Calculated properties

2H-MoTe2, tellurium vacancy by hybrid DFT (HSE06) → transition level above valence band (0/-1) 0.63 eV, transition level below conduction band (0/-1) 0.57 eV
a-Si3N4, calcium incorporated on the silicon site, site average by hybrid DFT (HSE06) (remark: this method failed its lab check in oxides; a learned potential made the glass) → transition level above valence band (0/-1) 1.55 eV, transition level below conduction band (0/-1) 2.65 eV, transition level above valence band (-1/-2) 1.19 eV, transition level below conduction band (-1/-2) 3.02 eV
Ga2Al2As2O9 (#55), oxygen vacancy, direct coordinates 0 0.5 0, Wyckoff symbol 2c by DD-RSH-CAM → transition level above valence band (+2/0) 3.37 eV, transition level below conduction band (+2/0) 2.95 eV, transition level above valence band (0/-1) 5.49 eV, transition level below conduction band (0/-1) 0.84 eV, transition level above valence band (-1/-2) 5.66 eV, transition level below conduction band (-1/-2) 0.66 eV
ordered Mg0.5Cd0.5Te (#160), antisite cadmium on the tellurium sublattice, Wyck. 3a, frac. coords. 0 0 0.88 by DD-RSH-CAM → transition level above valence band (+2/+1) 1.44 eV, transition level below conduction band (+2/+1) 1.33 eV, transition level above valence band (+1/0) 1.51 eV, transition level below conduction band (+1/0) 1.25 eV, transition level above valence band (0/-1) 2.32 eV, transition level below conduction band (0/-1) 0.45 eV
Bi2TeO6 (#14), tellurium self-interstitial by r2SCAN with HSE06 band edges (remark: further charges may be stable) → transition level above valence band (0/-2) 3.50 eV, transition level below conduction band (0/-2) 1.41 eV
ordered CaSe0.2S0.8 (#12), fluorine incorporated on the sulfur sublattice, Wyckoff 4i, at 0.4 0 0.1 in direct coordinates by r2SCAN with HSE06 band edges → transition level above valence band (+1/0) 3.18 eV, transition level below conduction band (+1/0) 0.05 eV
Bi5O7(NO3) (P21/c), interstitial O by r2SCAN with HSE06 band edges (remark: further charges may be stable) → transition level above valence band (0/-2) 1.67 eV, transition level below conduction band (0/-2) 2.25 eV
LuBiO3 (#62), bismuth vacancy by hybrid DFT (HSE06) (remark: further charges may be stable; From another starting structure this defect rearranged the whole cell, so a lower form exists, its energies are upper limits, and its levels may be wrong) → transition level above valence band (+1/-3) 0.80 eV, transition level below conduction band (+1/-3) 3.16 eV